Calculated properties

At the PBEsol+DMFT at 600 K with a fixed double counting level, CoMoTi4 (Amm2) (double counting: fixed, bands: pbesol, kelvin: 600) shows a magnetic-ion character at the poorer band edge in DMFT, set to 0 if gapless or if a wide band determines the gap of 0.00 % and an electronic heat capacity coefficient by DMFT of 16.74 mJ/(mol K²).

At the r2SCAN+DMFT at 600 K with a fixed double counting level, Al9Co2 (P2_1/c) shows a magnetic-ion character at the poorer band edge in DMFT, set to 0 if gapless or if a wide band determines the gap of 0.00 % and an electronic heat capacity coefficient by DMFT of 7 mJ/(mol K²).

At the PBEsol+DMFT at 600 K with a fixed double counting level, ZrFeP (P-62m) (double counting: fixed, bands: pbesol, kelvin: 600) shows a magnetic-ion character at the poorer band edge in DMFT, set to 0 if gapless or if a wide band determines the gap of 0.00 % and an electronic heat capacity coefficient by DMFT of 41.4 mJ/(mol K²).

At the PBEsol+DMFT at 600 K with a fixed double counting level, CdNi4Gd (F-43m) shows a magnetic-ion character at the poorer band edge in DMFT, set to 0 if gapless or if a wide band determines the gap of 0.00 % and an electronic heat capacity coefficient by DMFT of 14.94 mJ/(mol K²).

According to PBEsol+DMFT at 600 K with a fixed double counting, Ga2Nb3C (P4_132) has a magnetic-ion character at the poorer band edge in DMFT, set to 0 if gapless or if a wide band determines the gap of 0.00 % and an electronic heat capacity coefficient by DMFT of 3.36 mJ/(mol K²).

At the PBEsol+DMFT at 600 K level, SRO (SrRuO3) (P6_3/mmc) (double counting: following, bands: pbesol, kelvin: 600) shows a magnetic-ion character at the poorer band edge in DMFT, set to 0 if gapless or if a wide band determines the gap of 0.00 % and an electronic heat capacity coefficient by DMFT of 21.0 mJ/(mol K²). In the lab, SrRuO3 (Pnma) shows a Sommerfeld coefficient of 33 mJ/(mol K²).

At the r2SCAN+DMFT at 600 K with a fixed double counting level, V2LiN3 (Cmcm) shows a magnetic-ion character at the poorer band edge in DMFT, set to 0 if gapless or if a wide band determines the gap of 0.00 % and an electronic heat capacity coefficient by DMFT of 11.16 mJ/(mol K²).

At the r2SCAN+DMFT at 600 K with a fixed double counting level, TiHf2C3 (P-3m1) shows a magnetic-ion character at the poorer band edge in DMFT, set to 0 if gapless or if a wide band determines the gap of 0.00 % and an electronic heat capacity coefficient by DMFT of 1.818 mJ/(mol K²).

At the PBEsol+DMFT at 600 K with a fixed double counting level, CaF2-type iron disilicide (FeSi2) shows a magnetic-ion character at the poorer band edge in DMFT, set to 0 if gapless or if a wide band determines the gap of 0.00 % and an electronic heat capacity coefficient by DMFT of 9.3 mJ/(mol K²).

At the r2SCAN+DMFT at 600 K with a fixed double counting level, NiFeSb4 (P2/m) shows a magnetic-ion character at the poorer band edge in DMFT, set to 0 if gapless or if a wide band determines the gap of 0.00 % and an electronic heat capacity coefficient by DMFT of 22.26 mJ/(mol K²).

According to PBEsol+DMFT at 600 K with a fixed double counting, V3MnFe2C (Fd-3m) (double counting: fixed, bands: pbesol, kelvin: 600) has a magnetic-ion character at the poorer band edge in DMFT, set to 0 if gapless or if a wide band determines the gap of 0.00 % and an electronic heat capacity coefficient by DMFT of 17.5 mJ/(mol K²).

According to PBEsol+DMFT at 600 K with a fixed double counting, Sc2Co (I4/mcm) has a magnetic-ion character at the poorer band edge in DMFT, set to 0 if gapless or if a wide band determines the gap of 0.00 % and an electronic heat capacity coefficient by DMFT of 9.36 mJ/(mol K²).

According to r2SCAN+DMFT at 600 K with a fixed double counting, epsilon-Al8Fe5 (double counting: fixed, bands: r2scan, kelvin: 600) has a magnetic-ion character at the poorer band edge in DMFT, set to 0 if gapless or if a wide band determines the gap of 0.00 % and an electronic heat capacity coefficient by DMFT of 162 mJ/(mol K²).

According to r2SCAN+DMFT at 600 K with a fixed double counting, PbFe5Y12 (Immm) (double counting: fixed, bands: r2scan, kelvin: 600) has a magnetic-ion character at the poorer band edge in DMFT, set to 0 if gapless or if a wide band determines the gap of 0.00 % and an electronic heat capacity coefficient by DMFT of 67 mJ/(mol K²).

At the r2SCAN+DMFT at 600 K with a fixed double counting level, In2RuCo3Ti2 (Pn-3m) (double counting: fixed, bands: r2scan, kelvin: 600) shows a magnetic-ion character at the poorer band edge in DMFT, set to 0 if gapless or if a wide band determines the gap of 0.00 % and an electronic heat capacity coefficient by DMFT of 21.6 mJ/(mol K²).

According to r2SCAN+DMFT at 600 K with a fixed double counting, Al6FeSi2 (P-62m) has a magnetic-ion character at the poorer band edge in DMFT, set to 0 if gapless or if a wide band determines the gap of 0.00 % and an electronic heat capacity coefficient by DMFT of 7.38 mJ/(mol K²).